r2SCAN+rVV10 gives orthorhombic NiSi(111)/rhombohedral CaGa2As2(10-14) a shortest film–substrate distance of 2.31 Å and an interfacial dipole of 0.934 eV.
r2SCAN+rVV10 gives orthorhombic AuSn4(010)/cubic SrS(100) a shortest film–substrate distance of 2.66 Å and an interfacial dipole of 1.21 eV.